{"formula": "Nb3Ag", "sg": "P4/nmm, no. 129", "xc": "PET-OMat-S (machine-learned potential)", "mean atomic volume [Å^3/atom]": 18}